Crystal, Symmetry, Method, Resistivity at 300 K [μΩ cm], lab value
alpha-Zr, P63/mmc, GGA-PBEsol, 50.1, "resistivity = 40 μΩ cm (hexagonal, 273 K)"
hexagonal Cu3K2S3, #189, r²SCAN, 28.8, -